Computed values

Crystal & Theory & Result \\
\hline
GaAs–AlAs$_{0.0625}$P$_{0.9375}$ heterointerface, (001) orientation, at the in-plane lattice constant of GaAs & HSE06 + SOC & conduction band offset ΔE$_c$ (positive if lower in GaAs) -0.314 eV; valence band offset ΔE$_v$ (positive if lower in AlAs$_{0.0625}$P$_{0.9375}$) 0.880 eV; theoretical energy gap of GaAs 1.30 eV; theoretical energy gap of AlAs$_{0.0625}$P$_{0.9375}$ 1.87 eV \\
Al0.875Ga0.125N/AlN on Al0.375Ga0.625N(0001) & HSE06 + SOC & conduction band offset ΔE$_c$ (positive if lower in Al$_{0.875}$Ga$_{0.125}$N) 0.258 eV; theoretical energy gap of Al$_{0.875}$Ga$_{0.125}$N 4.996 eV; theoretical energy gap of AlN 5.286 eV \\